Computed values

Formula; Symmetry; Method; Remark; Result
NaTiO(AsO4); P21/c; HSE06+D3; -; conventional cell volume (Z = 4) 374.7 Å³
YCuSi; P63/mmc; r2SCAN+D3(BJ)-ATM; -; "cell volume V 110.2 Å³; number of formula units Z 2"
TaInSe2; No. 187; AM05; -; "cell volume 93.60 Å³; number of atoms in the cell 4"
Nb2TaVC4; R-3m; r2SCAN+SOC; -; cell volume (hexagonal axes, Z = 3) 255.7 Å³
Tb2TiAl9; P4/mmm; r²SCAN; -; volume of the unit cell (12 atoms) 214.3 Å³
Cu10AgAu; No. 12; EAM (force field); -; unit-cell volume (24 atoms) 308.8 Å³
HfZr2GeO8; No. 21; GGA-PBE; -; "unit cell volume 327.2 Å³; number of atoms in the cell 24"
C8H20Cl3NPd; No. 12; r2SCAN+rVV10; -; cell volume V (Z = 4) 1319 Å³
Li4AlGa3O8; P1; GGA-PBEsol; -; "unit-cell volume 169.8 Å³; number of atoms in the cell 16"
diamond cubic Si; Fd-3m; optB86b-vdW; -; "unit cell volume (8 atoms) 162.3 Å³; volume per atom 20.29 Å³"
BaPd2Sb2; No. 139; DFT-LDA; -; "cell volume V (10 atoms) 237.7 Å³; volume per atom 23.77 Å³"
MgAl2Te4; No. 82; r2SCAN+rVV10; -; "cell volume 452.2 Å³; number of atoms in the cell 14; volume per atom 32.30 Å³"
BaTiAs2O8; No. 147; optB86b-vdW; -; "cell volume V 170.7 Å³; number of formula units Z 1; volume per atom 14.22 Å³"
Sr3Sc2O5S; No. 123; r2SCAN+D3(BJ)-ATM; -; "unit cell volume 176.8 Å³; number of atoms in the cell 11"
Tl2Ni3Se4; No. 69; GGA-PBEsol; doubtful: it relaxed to a cell whose proportions differ from the given one's by over 8%; unit cell volume (36 atoms) 754.8 Å³
thortveitite-type Cd2As2O7; C2/m; MACE-MPA-0 (machine-learned potential); -; volume of the unit cell (22 atoms) 319.7 Å³
TaRe2Ga; P4/mmm; r²SCAN; -; "cell volume 61.05 Å³; number of atoms in the cell 4"
NaRbAu2; P4/mmm; r²SCAN; -; "unit cell volume 108.8 Å³; number of formula units Z 1"
CsSnS3; No. 2; r2SCAN+rVV10; -; unit cell volume (Z = 2) 302.0 Å³
Mg2Zn3S5; R3m; PET-OMAD-S (machine-learned potential); -; "conventional cell volume (hexagonal axes, 30 atoms) 614.7 Å³; volume per atom 20.49 Å³"
In2GaAlSb4; No. 6; GGA-PBEsol; -; "volume of the conventional unit cell 253.6 Å³; number of formula units Z 1; volume per atom 31.70 Å³"
PbS; No. 62; HSE06+D3; -; "volume of the unit cell 199.5 Å³; number of atoms in the cell 8; volume per atom 24.94 Å³"
Yb4SiSe3; Cmmm; PET-OMat-S (machine-learned potential); -; "unit cell volume 367.5 Å³; number of atoms in the cell 16"
YOsH6; No. 119; r²SCAN; -; "unit-cell volume (Z = 2) 166.7 Å³; volume per atom 10.42 Å³"